DFT results

| crystal | space group | theory | result |
|---|---|---|---|
| YFO (YFeO3) | R-3c, rhombohedral | PET-OMat-S (machine-learned potential) | unit cell volume (hexagonal axes) 349.9 Å³; number of atoms in the cell 30; volume per atom 11.66 Å³ |
| MgRh2Si | Fm-3m, cubic | WC | unit cell volume 212.7 Å³; number of formula units Z 4 |
| Sc4Ni3Al5 | Pm, monoclinic | PBE | unit cell volume 202.4 Å³; number of formula units Z 1; volume per atom 16.87 Å³ |
| W2VSnSe8 | P3m1 | rev-vdW-DF2 | unit cell volume (Z = 1) 263.1 Å³ |